Cu1 Hg2 La1 (Cmcm, orthorhombic); vdW-DF3-opt2 (remark: doubtful: it includes the strain energy of another functional's geometry); formation enthalpy -0.30 eV/atom
Ca3Pt8In (R3m); r²SCAN; electric field gradient (EFG) Vzz at indium nuclei 0.52 ×10²¹ V/m²; EFG asymmetry parameter η at the In site 0.00; absolute value of the nuclear quadrupole coupling constant of indium 9.65 MHz; highest-frequency In NQR line 1.61 MHz